First-principles data

PET-MAD-S 1.6 (machine-learned potential) gives orthorhombic InZn$_{8}$Y$_{2}$Ag (Pmmm, orthorhombic) a volume of the conventional unit cell (Z = 1) of 214.1 Å³.
DFT (r2SCAN) predicts that tetragonal Al$_{4}$CuRu (P4/mmm, tetragonal) has a cell volume V (6 atoms) of 97.72 Å³ and a volume per atom of 16.29 Å³.
DFT (r2SCAN) gives hexagonal Al$_{3}$Hf$_{5}$ (P6$_{3}$/mcm, hexagonal) a unit-cell volume (16 atoms) of 321.9 Å³ and a volume per atom of 20.12 Å³.
DFT-PBE predicts that zinc-blende SiGe (F-43m) has a cell volume of 176.8 Å³, a number of atoms in the cell of 8 and a volume per atom of 22.10 Å³.
PET-OMat-S (machine-learned potential) gives orthorhombic PtNiCoCr (Pmmm, orthorhombic) a unit cell volume of 49.77 Å³ and a number of atoms in the cell of 4.
r2SCAN+rVV10 gives triclinic MnAu$_{2}$(CN)$_{8}$·8H$_{2}$O (P$\bar{1}$, triclinic) a volume of the unit cell (43 atoms) of 517.7 Å³.
DFT (r2SCAN) gives Ti3Ni3PdAs4 (Pm) a unit cell volume (11 atoms) of 165.4 Å³ and a volume per atom of 15.04 Å³.
DFT (r2SCAN) gives orthorhombic Zn$_{3}$PdNi$_{2}$Sc$_{6}$ (Cmmm, orthorhombic) a unit cell volume of 418.2 Å³ and a number of formula units Z of 2.
DFT (LDA) predicts that TiMo3S6Te2 (P3m1) has a unit cell volume of 226.9 Å³ and a number of formula units Z of 1.
r2SCAN+rVV10 gives anatase-type SnO$_{2}$ a volume of the unit cell (Z = 4) of 162.0 Å³ and a volume per atom of 13.50 Å³.
DFT-PBEsol predicts that monoclinic NaAsS$_{2}$ (C2/c, monoclinic) has a cell volume V (16 atoms) of 348.4 Å³.
PET-OMAD-S (machine-learned potential) gives Pt a cell volume V (4 atoms) of 59.99 Å³.
DFT-PBE predicts that ZnO has a volume of the unit cell (4 atoms) of 49.28 Å³ and a volume per atom of 12.32 Å³.
DFT (r2SCAN) predicts that HgTl2SnI4 (C2/m) has a cell volume V of 637.6 Å³, a number of formula units Z of 2 and a volume per atom of 39.85 Å³.
rev-vdW-DF2 predicts that orthorhombic MoW$_{2}$Ge$_{2}$Si$_{4}$ (Fmm2, orthorhombic) has a unit-cell volume (Z = 4) of 515.7 Å³ and a volume per atom of 14.33 Å³.
rev-vdW-DF2 predicts that trigonal SnSTe (P3m1, trigonal) has a conventional cell volume (6 atoms) of 161.7 Å³.
DFT-PBEsol predicts that rhombohedral WIn$_{3}$O$_{3}$F$_{3}$ (R3, rhombohedral) has a unit-cell volume (hexagonal axes, Z = 3) of 509.4 Å³.
MACE-MPA-0 (machine-learned potential) gives triclinic PbPt$_{10}$Ge (P$\bar{1}$, triclinic) a conventional cell volume of 197.3 Å³ and a number of formula units Z of 1.
PET-MAD-S 1.6 (machine-learned potential) gives trigonal AlScGa$_{4}$Y$_{2}$N$_{8}$ (P3m1, trigonal) a volume of the unit cell of 211.8 Å³ and a number of formula units Z of 1.
DFT (LDA) predicts that L10 IrTa has a unit cell volume of 30.60 Å³ and a number of formula units Z of 1.
MEAM (force field) gives tetragonal NiCoFe$_{2}$ (I$\bar{4}$m2, tetragonal) a unit-cell volume (Z = 2) of 91.84 Å³.
r2SCAN+rVV10 predicts that hexagonal SnPb$_{2}$Rh$_{3}$ (P6/mmm, hexagonal) has a cell volume V (6 atoms) of 121.3 Å³.
DFT-PBEsol gives tetragonal CoNiCaC$_{2}$ (I$\bar{4}$m2, tetragonal) a cell volume (Z = 2) of 112.7 Å³.
DFT (r2SCAN) gives K2AuAgO4 (Amm2) a unit cell volume of 301.8 Å³ and a number of formula units Z of 2.
r2SCAN0 predicts that wurtzite-stannite CdLi$_{2}$GeS$_{4}$ has a cell volume V of 337.6 Å³ and a number of formula units Z of 2.
r2SCANh gives triclinic BiAg$_{3}$Te$_{4}$ (P$\bar{1}$, triclinic) a volume of the unit cell of 225.0 Å³, a number of formula units Z of 1 and a volume per atom of 28.13 Å³.
OFR2 gives L10 VIr (P4/mmm) a unit cell volume (Z = 1) of 27.06 Å³.
DFT (r2SCAN) gives monoclinic Al$_{5}$N$_{3}$As$_{2}$ (C2, monoclinic) a volume of the unit cell of 286.1 Å³, a number of atoms in the cell of 20 and a volume per atom of 14.31 Å³.
PET-OMat-S+D3(BJ) (machine-learned potential) gives rhombohedral ScSb$_{3}$Se$_{2}$Te$_{4}$ (R3m, rhombohedral) a unit cell volume (hexagonal axes, 30 atoms) of 876.1 Å³.
DFT (r2SCAN) gives half-Heusler AlLiGe a unit cell volume (12 atoms) of 214.6 Å³ and a volume per atom of 17.88 Å³.
HISS predicts that Sc2NiGa3 (P3m1) has a cell volume (Z = 1) of 101.8 Å³.
DFT-PBEsol gives Rb15Ag8Tb8CuCl48 (R3, no. 146) a cell volume (hexagonal axes, Z = 3) of 6874 Å³ and a volume per atom of 28.64 Å³.